Q: What does r2SCAN+U give for CrAlCa2O5 (space group Ima2) (at 300 K)?
A: The force from third-order IFCs as % of that from second-order IFCs at classical thermal displacements is 14, the 4ph percentage of the scattering rate of heat-carrying modes is 12 and the tunnelling contribution as a percentage of thermal conductivity is 13.